Calculated properties

Calculations on α-BiB3O6 (C2) with r2SCAN yield a vibrational entropy at 50 K of 15 J/(mol K), a vibrational entropy at 100 K of 44 J/(mol K), a vibrational entropy at 200 K of 100 J/(mol K), a vibrational entropy at 298 K of 149 J/(mol K), a vibrational entropy at 600 K of 269 J/(mol K) and a vibrational entropy at 1000 K of 380 J/(mol K).
With PBEsol+DMFT, we obtain for Co3NiCu3 (Fmm2, No. 42) an electronic specific heat coefficient of 91.63 mJ/(mol K²).
With r2SCAN+rVV10, we obtain for Ba2HOAt (C2/m, No. 12) a vibrational entropy at 50 K of 40.0 J/(mol K), a vibrational entropy at 100 K of 84.0 J/(mol K), a vibrational entropy at 200 K of 142.0 J/(mol K), a vibrational entropy at 298 K of 181.5 J/(mol K), a vibrational entropy at 600 K of 259.0 J/(mol K) and a vibrational entropy at 1000 K of 320.0 J/(mol K).
With r2SCAN, we obtain for Mg3Cu13 (P4mm, No. 99) an E_hull of 49 meV/atom, an atomisation energy per atom of 3.51 eV per atom, a total DOS at the Fermi energy of 0.25 per eV per atom, an unrenormalized Sommerfeld coefficient γ0 of 9.4 mJ/(mol K²) and a mass per unit volume of 7.45 g/cm3.
Calculations on scheelite-type RbIO4 with r2SCAN yield a vibrational entropy at 50 K of 28.8 J/(mol K), a vibrational entropy at 100 K of 70.8 J/(mol K), a vibrational entropy at 200 K of 132.6 J/(mol K), a vibrational entropy at 298 K of 177.0 J/(mol K), a vibrational entropy at 600 K of 267.6 J/(mol K) and a vibrational entropy at 1000 K of 340.2 J/(mol K).
With PBEsol+DMFT, we obtain for Sc5CoGa4 (P4/mmm, No. 123) (under biaxial strain of -3% in the (001) plane) an electronic specific heat coefficient of 16.91 mJ/(mol K²).
With r2SCAN, we obtain for Ta3Nb2Fe2 (I4/mmm, No. 139) an E_hull of 50 meV/atom, an atomisation energy per atom of 6.59 eV per atom, a total DOS at the Fermi energy of 0.67 per eV per atom, an unrenormalized Sommerfeld coefficient γ0 of 10.99 mJ/(mol K²), a mass per unit volume of 12.52 g/cm3 and a spin-orbit-corrected formation energy per atom of -0.015 eV per atom.
With r2SCAN, we obtain for VS2 (I-4m2) an E_hull of 63 meV/atom, an atomisation energy per atom of 4.51 eV per atom, a total DOS at the Fermi energy of 0.37 per eV per atom, an unrenormalized Sommerfeld coefficient γ0 of 2.64 mJ/(mol K²) and a mass per unit volume of 3.49 g/cm3.
Calculations on CuAu-I ordered InGaAs2 (P-4m2) with r2SCAN+rVV10, harmonic yield an upper-to-lower edge frequency ratio of the lowest phonon band gap (r2SCAN, 1 if no gap) of 1, a vibrational zero-point energy at the r²SCAN level of 30.3 meV/atom and a S_vib(298 K, r2SCAN) of 141.6 J/(mol K).
Calculations on Ga4Al2O9 (P-3c1, No. 165) with r2SCAN yield a heat capacity at 50 K and constant volume of 16 J/(mol K), a heat capacity at 100 K and constant volume of 74 J/(mol K), a heat capacity at 200 K and constant volume of 192 J/(mol K), a heat capacity at 298 K and constant volume of 262 J/(mol K), a heat capacity at 600 K and constant volume of 339 J/(mol K) and a heat capacity at 1000 K and constant volume of 362 J/(mol K).
Calculations on Ba2PN3 (P-1, No. 2) with r2SCAN yield a heat capacity at 50 K and constant volume of 34.2 J/(mol K), a heat capacity at 100 K and constant volume of 62.4 J/(mol K), a heat capacity at 200 K and constant volume of 93.0 J/(mol K), a heat capacity at 298 K and constant volume of 112.2 J/(mol K), a heat capacity at 600 K and constant volume of 136.2 J/(mol K) and a heat capacity at 1000 K and constant volume of 144.6 J/(mol K).
Calculations on TiCo2Pt (P4/mmm, No. 123) with PBEsol+DMFT yield an electronic specific heat coefficient of 15.664 mJ/(mol K²).
With r2SCAN, we obtain for PtCuAu6 (P4/mmm, No. 123) an E_hull of 49 meV/atom, an atomisation energy per atom of 3.76 eV per atom, a total DOS at the Fermi energy of 0.29 per eV per atom, an unrenormalized Sommerfeld coefficient γ0 of 5.52 mJ/(mol K²), a mass per unit volume of 18.06 g/cm3 and a spin-orbit-corrected formation energy per atom of -0.001 eV per atom.
Calculations on NiCo4VS8 (R3m, No. 160) with r2SCAN yield a vibrational entropy at 50 K of 11 J/(mol K), a vibrational entropy at 100 K of 62 J/(mol K), a vibrational entropy at 200 K of 193 J/(mol K), a vibrational entropy at 298 K of 304 J/(mol K), a vibrational entropy at 600 K of 528 J/(mol K) and a vibrational entropy at 1000 K of 701 J/(mol K).
Calculations on Sc3ZnC (R-3c, No. 167) with r2SCAN yield an E_hull of 0.0 meV/atom, an atomisation energy per atom of 4.76 eV per atom, a total DOS at the Fermi energy of 0.89 per eV per atom, an unrenormalized Sommerfeld coefficient γ0 of 10.55 mJ/(mol K²) and a mass per unit volume of 3.94 g/cm3.
With r2SCAN+rVV10, we obtain for HgIn4Te2Se (P2/m, No. 10) an E_hull of 48 meV/atom, an atomisation energy per atom of 2.72 eV per atom, a total DOS at the Fermi energy of 0.37 per eV per atom, an unrenormalized Sommerfeld coefficient γ0 of 7.04 mJ/(mol K²), a mass per unit volume of 7.46 g/cm3 and a spin-orbit-corrected formation energy per atom of -0.347 eV per atom.